DFT results

| compound | symmetry | theory | vibrational entropy (50 K) [J/(mol K)] | vibrational entropy (100 K) [J/(mol K)] | vibrational entropy (200 K) [J/(mol K)] | vibrational entropy (298 K) [J/(mol K)] | vibrational entropy (600 K) [J/(mol K)] | vibrational entropy (1000 K) [J/(mol K)] |
|---|---|---|---|---|---|---|---|---|
| Ca2VO3 | Immm, orthorhombic | r2SCAN+U | 2.4 | 18.6 | 67.8 | 112.8 | 206.4 | 280.2 |